Calculated properties

X2-scandium oxyorthosilicate
functional: a photodiode's simulation (drift-diffusion, with HSE06's gap and AMSET on r²SCAN's bands)
remark: for evenly absorbed light, since the calculation absorbs none
photodiode cut-off frequency: 1.21 GHz
photocurrent density at saturation: 757.3 A/cm²

Ba4Pt3O9 [P1]
functional: a photodiode's simulation (drift-diffusion, with HSE06's gap and AMSET on r²SCAN's bands)
photodiode cut-off frequency: 0.04 GHz
bandwidth × quantum efficiency: 0.04 GHz
photocurrent density at saturation: 3.69 A/cm²
quantum efficiency η at λ = 248 nm: 100 %

InGeSe [R-3m, No. 166]
functional: a photodiode's simulation (drift-diffusion, with HSE06's gap and carriers and r²SCAN+rVV10's spectrum)
photodiode cut-off frequency: 84.70 GHz
bandwidth × quantum efficiency: 70.61 GHz
photocurrent density at saturation: 25213.4 A/cm²
quantum efficiency η at λ = 850 nm: 83 %